Simulation summary

* hexagonal CaMg3 (No. 194): r2SCAN meta-GGA lowest zone-center optical phonon frequency (negative if imaginary) 73.87 cm-1, coefficient of linear expansion at room temperature averaged over the three principal axes 21.07 ×10⁻⁶ K⁻¹, in-plane (⊥ c) coefficient of linear thermal expansion at room temperature 21.44 ×10⁻⁶ K⁻¹, linear thermal expansion coefficient parallel to the c axis at room temperature 20.34 ×10⁻⁶ K⁻¹, average Grüneisen parameter at room temperature 1.338, isobaric heat capacity at room temperature 98.72 J/(mol K)
* tetragonal SrTiGe (No. 129), at the lattice parameters of SrMnGe: PBEsol+DMFT electronic specific-heat coefficient γ 16.710 mJ/(mol K²)